We ran r²SCAN on Ag12ZnAl6 (R-3) and found that its intensity reflection coefficient at 450 nm is 69 %, its intensity reflection coefficient at 550 nm is 72 %, its intensity reflection coefficient at 633 nm is 74 % and its intensity reflection coefficient at 650 nm is 74 %.
We ran r2SCAN+rVV10 on GaAsO3 (R-3) and found that its density ρ is 4.90 g/cm³, its E_hull (compound itself excluded from the hull) is 28 meV/atom and its cohesive energy per atom is 4.62 eV/atom.
We ran r2SCAN+rVV10 on the Pt(111)/BiOCl(001) (matlockite structure) interface (remark: this method failed a lab check: a work of adhesion's change between two substrates) and found that its ideal work of separation is 0.490 J/m2, its work of adhesion Wad (at most 2γ_metal) is 0.487 J/m2 and its θc is 140 degrees.
We ran PBEsol on Co3NiAg2Sb8 (Cm) and found that its volume per atom is 20 A^3/atom.
We ran r2SCAN+rVV10 on Mg2ZnSeS2 (Cmc21) and found that its phononic thermal conductivity κph parallel to the crystallographic a axis at room temperature from the BTE at the r2SCAN level is 10.15 W/mK, its phonon thermal conductivity along b at room temperature from r²SCAN Boltzmann transport calculations is 10.66 W/mK, its lattice thermal conductivity κL in the c direction at room temperature from the phonon BTE with the r2SCAN functional is 12.52 W/mK, its phonon mean free path at which the normalized cumulative κL reaches 0.5 (BTE with r2SCAN, T = 300 K) is 118.5 nm, its average LTC at room temperature excluding isotope scattering, from r2SCAN Boltzmann transport calculations is 11.50 W/mK and its four-phonon contribution to the total scattering rate of heat-carrying phonons at room temperature (BTE, r2SCAN) is 9.6 %.
When Hf3Co2Rh (P4/mmm) is calculated with r2SCAN+SOC, the magnetocrystalline anisotropy energy per unit volume is 0.30 MJ/m³, the magnetic anisotropy energy (MAE) is 0.091 meV per magnetic atom, the anisotropy field is 2.5 T, the magnetic hardness parameter κ is 2.06, the theoretical (BH)_max is 18 kJ/m³ and the spin magnetization is 0.30 T.
We ran r²SCAN on TiTa4Nb (P-3m1) and found that its saturation magnetization is 0.079 T and its electron spin polarisation at εF is 3 %.
When PtAg3 (Pm-3m) (at 2 GPa) is calculated with WC, the ⟨vF⟩ is 8.250 10⁵ m/s.
When interstitial Li in ε-Bi2O3 (Pccn) is calculated with HSE06, the (1+/0) charge transition level above the VBM is 3.26 eV and the (1+/0) charge transition level below the CBM is 0.01 eV.
We ran r²SCAN on TaRhGe (Pnma) and found that its Fermi-level density of states g(EF) in the presence of SOC is 0.17 per eV per atom.
We ran r2SCAN+U and HSE06 on MnFe2Sb2(PO4)6 (R-3) and found that its position of the strongest infrared absorption band is 1003 cm^-1, its highest infrared intensity among the vibrational modes is 10338 km/mol, its IR intensity summed over all modes is 32315 km/mol and its max. polar LO freq. is 1292 cm^-1.
When ThRhAs (F-43m) (keeping the ThRhSb lattice) is calculated with r2SCAN+SOC, the calculated minimum direct band gap is 0.296 eV.
When CrNpMoO6 (P-31c) is calculated with r2SCAN+U, the VB effective density of states at room temperature is 1.1e+20 cm⁻³, the energy separation to the next valence band of the same spin is 0.18 eV and the splitting between the highest spin-up and highest spin-down valence states is 1.44 eV.
We ran PET-OMat-S (machine-learned potential) on WTiC2 (Amm2) and found that its wavenumber of the lowest-lying optical phonon at the Brillouin zone centre (negative if imaginary) is 139.8 cm^-1.
When Ga6AlInAs7Sb (Cm) (under uniaxial strain of -0.5% in the [001] direction) is calculated with PBEsol (remark: doubtful: the gap is so narrow that the bands may be inverted), the reciprocal of the direction-averaged inverse hole effective mass is 0.071 m0.
We ran HSE06 on BaInAlGe2 (P3m1) and found that its volume per atom is 27 A^3/atom.
When ZrSe3 (P21/m) is measured, the optical gap is 1.25 eV (ZrSe3 type). When ZrSe3 (P21/m) is calculated with vdW-DF3-opt2, the calculated band gap is 0.0 eV.
We ran r2SCAN+U on CsCe(CO3)2 (C2/c) and found that its volume per atom is 16 A^3/atom.
When the orthorhombic HfGeTe4(010)/tetragonal SnO2(100) heterojunction is calculated with r2SCAN+rVV10 with HSE06 band edges, the valence band offset (HfGeTe4 relative to SnO2) is 3.23 eV and the conduction band offset (HfGeTe4 relative to SnO2) is 1.03 eV.
When Cu2CdGeTeS3 (Cm) is calculated with HSE06+SOC, the intrinsic carrier concentration at 600 K is 2.7e+14 cm⁻³ and the intrinsic carrier concentration at 900 K is 2.8e+16 cm⁻³.
When C11H8AuCl2N (Cc) is calculated with r2SCAN+rVV10, the shortest H–C distance is 1.08 angstrom, the shortest N–C distance is 1.34 angstrom, the nearest-neighbour spacing d(C–C) is 1.38 angstrom, the shortest Au–C distance is 2.02 angstrom and the shortest Au–Cl distance is 2.29 angstrom.
When Sr2MnO4 (P21/c) is calculated with HSE06, the calculated band gap is 2.5 eV.
When Al2PAsO8 (Cmmm) (sheared by +3.6% between the [001] and [100] axes) is calculated with LDA, the wavenumber of the lowest-lying optical phonon at the Brillouin zone centre (negative if imaginary) is 177.9 cm^-1.
When YFe2CmO6 (Pmc21) is calculated with r2SCAN+U, the electron effective mass me* along the c direction is 3.0 m0, the electron mass parallel to the b-axis is 9.6 m0 and the electron effective mass along a is 13 m0.